{"formula": "alpha-InCuSe2", "case": "interstitial O (O(i))", "xc": "r2SCAN, against HSE06's band edges", "defect's acceptor level, above the valence-band top [eV]": 0.50, "defect's deepest level, from the nearer band edge [eV]": 0.25}